DFT results

Calculations on Sc3PtN (space group Pnma) with r2SCAN meta-GGA yield a bulk modulus B$_{0}$ of 136 GPa. Calculations on Sr2CaPt7Al2 (space group R-3m) with r2SCAN meta-GGA yield a shear modulus μ of 56.3 GPa, an E-modulus of 147 GPa, a Poisson ratio (ν) of 0.31, a density ρ of 12 g/cm^3, a bulk modulus of 129 GPa and an elastic anisotropy index Aᵁ of 0.27.